DFT-r2SCAN gives Gd2W2O9 (space group P21/c) (at 600 K) a lattice thermal conductivity of 1.7 W/(m K), an isotopically pure lattice thermal conductivity of 1.8 W/(m K), a lattice thermal conductivity in 100 nm grains of 1.6 W/(m K), a lattice thermal diffusivity of 0.57 mm²/s, an isochoric heat capacity of 3.07 MJ/(m³ K) and a heat capacity weighted anharmonic linewidth percent of frequency of 5.4.
HSE06 + SOC gives orthorhombic ordered GeSe0.5S0.5 (space group No. 26) a undoped Seebeck coefficient (900 K) of -362 μV/K.
r2SCAN+rVV10 gives rhombohedral CuLaTeS (space group No. 166) a distance to the next valence band of 0.00 eV.
DFT-HSE06 predicts that rhombohedral GaPd2La (space group No. 166) has an elastic Debye temperature of 230.8 K.
Boltzmann equation in r2SCAN+rVV10 gives monoclinic PbGaBa2N (space group No. 11) a share of the lattice thermal conductivity that is tunnelling between modes in r2SCAN with dispersion forces at 300 K of 6.20 % and a mean width of the phonons, as a share of their frequency, in r2SCAN with dispersion forces at 300 K of 3.1 %.
r2SCAN + SOC gives orthorhombic Sn2MnS4 (space group No. 65) a magnetic anisotropy constant of 0.21 MJ/m³ and a magnetic anisotropy energy of 0.21 meV per magnetic atom.
PBEsol on HSE06 bands predicts that CB electrons in 2H-tin disulfide (space group No. 164) (remark: The power factor isn't converged with the carriers' mesh of wavevectors) has a drift mobility at 300 K of 55 cm²/(V s), a weighted mobility at 300 K of 130 cm²/(V s), a diffusion coefficient at 300 K of 1.4 cm²/s, a momentum relaxation time at 300 K of 15 fs, an acoustic branches share of resistance to nearest 5 percent of 10 and a conductivity mass at 300 K of 0.46 m_e.
MS-PBEl gives tetragonal Al3MgBa (space group No. 119) a density of states within about 0.2 eV of the Fermi level of 0.333 states/eV per atom.